DFT results

Q: What does r2SCAN give for MoNiSi2 (space group Cm)?
A: The cell volume V (8 atoms) is 101.8 Å³.

Task: estimate the HSEsol+SOC result for FInO3Se (space group P2_1/m).
Answer: cell volume V 175.5 Å³ and number of atoms in the cell 12

Q: What does PBE give for AuIn5S8 (space group F-43m)?
A: The cell volume V is 1345 Å³ and the number of formula units Z is 4.

Q: What does r²SCAN+U+rVV10 give for Br2Ti (space group P-3m1)?
A: The cell volume V (Z = 1) is 81.60 Å³.